1. intermetallic LaPtIn(11-21) surface in P-62m, terminated by a half layer of PtIn, with La beneath: r2SCAN meta-GGA vacuum work function 3.47 eV
2. Ra2GaGeN in P21/m: r2SCAN+rVV10 DOS effective mass md* of the conduction band 0.99 m0, NC (300 K) 2.5e+19 per cm³, splitting between the lowest and second-lowest conduction bands 0.00 eV, hole effective mass 0.26 m0, valence-band density-of-states effective mass 1.2 m0, effective density of states in the valence band at 300 K 3.2e+19 per cm³
3. ruthenium nickel germanide (RuNi7Ge4) in P-3m1: HSE06 hybrid DFT volume per atom 11.7 Å³/atom
4. Hf5Se9Te in P3m1: HSE06+D3(BJ) density of states within about 0.4 eV of the Fermi energy 0.116 states/eV per atom
5. potassium barium vanadium fluoride (KBaVF6) in P3m1: r2SCAN+U number of electrons in occupied 3p states per K atom 6.0, normalized first moment of the occupied K 3p projected density of states about the VBM -12.61 eV, number of electrons in occupied 5p states per Ba atom 5.9, normalized first moment of the occupied Ba 5p projected density of states about the VBM -11.75 eV, number of electrons in occupied 3d states per V atom 2.9, normalized first moment of the occupied V 3d projected density of states about the VBM -2.43 eV
6. KReO4 in I41/a: r2SCAN meta-GGA maximum Pockels coefficient r_max 0.00 pm/V, max. electro-optic FOM (n³r) 0.00 pm/V, maximum electro-optic figure of merit n³r/ε (ε along the field) 0.00 pm/V
7. intermetallic NiRhIr6 in P4/mmm: r2SCAN meta-GGA (remark: metallic, and in good metals electrons carry most of the heat) bulk modulus divided by modulus of rigidity 1.75, longitudinal wave velocity 5.48 km/s, transverse sound velocity 3.12 km/s, vm 3.47 km/s, Debye temperature (ΘD) 431 K, minimum phonon thermal conductivity 1.1 W m⁻¹ K⁻¹
8. strontium palladium oxide (Sr3Pd2O5) in Immm: r2SCAN meta-GGA number of electrons in occupied 4d states per Pd atom 8.6, band center ε_4d − EF of occupied Pd states -2.75 eV, number of electrons in occupied 2p states per O atom 5.2, band center ε_2p − EF of occupied O states -3.01 eV
9. BaMgTe2O7 in Ama2, substitutional Bi impurity at the Te site (4-fold site), 1 in every 12 substituted: AM05 net magnetic moment of the simulation cell (spin only) 0.999 μ_B, largest local magnetic moment (spin contribution) 0.157 μ_B
10. CePt2Si2 in P4/nmm: r2SCAN meta-GGA mean Bader charge on cerium atoms 1.63 e, mean Bader charge on platinum atoms -1.64 e, mean Bader charge on silicon atoms 0.83 e
11. HoB2C2 in P4/mbm: r2SCAN meta-GGA electronic DOS at the Fermi energy 0.17 per eV per atom
12. beta-gallium oxide in C2/m, complex of a substitutional Mg impurity at the Ga site and a substitutional Ca impurity at the Ga site: HSE06 hybrid DFT (remark: the host may rearrange around Ca_Ga–Mg_Ga(+1)) (+1/0) donor level above the valence band 0.67 eV, (+1/0) donor level below the conduction band 3.52 eV
13. manganese tin nitride (Mn7SnN2) in P4/mmm: r2SCAN + spin-orbit coupling orbital moment of N for c-axis magnetisation -0.002 μ_B, N orbital magnetic moment (spin quantization axis along a) 0.001 μ_B
14. zinc vanadium oxide (ZnV3O8) in Iba2, evaluated at temperature T = 300 K: r2SCAN+U intragrain lattice thermal conductivity along a for a grain size of 100 nm 1.6 W m⁻¹ K⁻¹, b-axis lattice thermal conductivity of a single 100 nm grain 1.6 W m⁻¹ K⁻¹, single-grain lattice thermal conductivity κl (c axis, 100 nm grain) 2.0 W m⁻¹ K⁻¹
15. ZnAl10O16 in R3m, Ho on Zn's site, in the growth that favours it most: r2SCAN with HSE06 band edges (remark: further charges may be stable) energy of defect formation with the Fermi level at the gap centre 1.33 eV
16. manganese platinum antimonide (MnPtSb) in F-43m: r2SCAN meta-GGA saturation magnetisation μ_0M_s 0.81 T, spin polarization of the density of states at the Fermi level 43 %; vs experiment: saturation magnetisation 0.691 T (bulk value, approximate)
17. intermetallic Ba2AgBi in Fm-3m, valence-band holes: r2SCAN + spin-orbit coupling (remark: The undoped crystal's own electrons and holes change the coefficient by 10 μV/K or more up to 10¹⁸ per cm³ at 300 K, up to 10¹⁹ at 600 K and up to 10²⁰ at 900 K, and the second set's often at heavier doping and lower temperature too. Those values, of which some even have their sign reversed, hang on the gap, and on giving electrons and holes the same relaxation time. r2SCAN usually makes a gap too narrow. HSE06 gives these bands a gap of 0.23 eV) peak relaxation-time-normalized power factor at 300 K with S at least 100 μV K⁻¹ in absolute value 18 ×10¹⁰ W/(m K² s), peak relaxation-time-normalized power factor at 600 K with S at least 100 μV K⁻¹ in absolute value 63 ×10¹⁰ W/(m K² s)
18. film of InAs (100) [F-43m] on CuInTe2 (001) [I-42d], fit 2: r2SCAN+rVV10 d_min across the interface 2.36 Å
19. intermetallic LaYNi4Sn2 in P-6m2: vdW-DF2 density of states within about 0.2 eV of the Fermi energy 0.716 states/eV per atom
20. Ta(O2)F5 in Imm2: r2SCAN+rVV10 size of the spin moment per oxygen atom with spin-orbit interaction included 0.57 μ_B
21. potassium zinc arsenide (KZnAs) in P6_3/mmc: r2SCAN meta-GGA bulk modulus K 36 GPa
22. yttrium magnesium indium telluride (Y3MgIn3Te8) in R-3m: r2SCAN+rVV10 volume per atom 32.4 Å³/atom
23. potassium sodium tin oxide (K2Na2SnO4) in C2/m: r2SCAN+D3(BJ) (remark: without LO-TO splitting) highest-frequency Γ mode without LO–TO splitting 537 cm^-1
24. L12 NbRu3: r2SCAN meta-GGA plasma frequency 8.1 eV, square root of the mean-square Fermi velocity 0.61 ×10⁶ m/s, DOS at EF summed over both spin channels 0.99 per eV per atom, electron-phonon interaction constant λel-ph 0.81, λtr 0.78, λtr-weighted median phonon energy 17 meV
25. intermetallic NiPd6Zn in P4/mmm: r2SCAN meta-GGA NN Ni–Pd separation 2.70 Å, closest Pd–Pd contact distance 2.70 Å, NN Pd–Zn separation 2.73 Å
26. lutetium iron germanide (LuFe6Ge6) in P6/mmm: r2SCAN meta-GGA plasma frequency 2.40 eV, Fermi-surface rms average of vF 2.82 ×10⁵ m/s, λ × ρ0 25.4 ×10⁻¹⁶ Ω m², smallest intraband plasma frequency 2.27 eV, maximum plasma energy ħω_p 2.65 eV, product of resistivity and electron mean free path along the most favourable axis 22.8 ×10⁻¹⁶ Ω m²
27. strontium lanthanum vanadium oxide (Sr3LaV2O8) in Amm2: r2SCAN+U bulk modulus divided by modulus of rigidity 1.79, longitudinal wave velocity 6.69 km/s, transverse sound velocity 3.78 km/s, vm 4.21 km/s, Debye temperature (ΘD) 528 K, minimum phonon thermal conductivity 1.4 W m⁻¹ K⁻¹
28. Cu8Ga in I4/mmm: r2SCAN meta-GGA closest Cu–Cu contact distance 2.52 Å, NN Cu–Ga separation 2.56 Å
29. NbMo3Se4Te4 in P3m1, substitutional In impurity at the Mo site (next to 6 Se), 1 in every 9 substituted: r2SCAN meta-GGA (remark: doubtful: it includes the strain energy of another functional's geometry) substitution energy 2.75 eV
30. CrRu2Sn in Fm-3m: DFT-LDA (remark: not the ground state) net magnetization 0.51 μB/atom
31. intermetallic In4GaBi2 in Cmmm: r2SCAN+rVV10 formation energy per atom 0.10 eV per atom
32. intermetallic ZnIn in P6_3/mmc: r2SCAN meta-GGA electronic DOS at the Fermi energy 0.30 per eV per atom